Computed values

DFT (r2SCAN) run on Ti2TaZn3 (space group P4/mmm) finished: mean Bader charge (Ti) = 1.02 e, mean Bader charge (Ta) = 0.53 e, mean Bader charge (Zn) = -0.86 e